Simulation summary

GGA-PBEsol gives Hg3Zn3TeS2Se3 (P31m, trigonal) a unit cell volume of 308.0 Å³, a number of formula units Z of 1 and a volume per atom of 25.67 Å³.